Calculated properties

BaMgTe2O7 (space group Ama2)
functional: r²SCAN
lattice vibrational entropy at 50 K: 19 J/(mol K)
lattice vibrational entropy at 100 K: 63 J/(mol K)
lattice vibrational entropy at 200 K: 151 J/(mol K)
lattice vibrational entropy at 298 K: 227 J/(mol K)
lattice vibrational entropy at 600 K: 390 J/(mol K)
lattice vibrational entropy at 1000 K: 524 J/(mol K)